Crystal & Space group & Functional & Electron effective mass parallel to the layers [mₑ] & Electron DOS mass m$_{de}$ [mₑ] & Electron effective density of states (Nc) at 300 K [cm^-3] & gap to the next-higher conduction band in the same spin channel [eV] & Valence-band density-of-states effective mass [mₑ] & Effective valence band density of states (300 K) [cm^-3] \\
\hline
Ba1 Br8 Nb1 Tl2 & P2/m & r2SCAN+rVV10 & 3.2 & 2.1 & 7.6e+19 & 0.10 & 17 & 1.7e+21 \\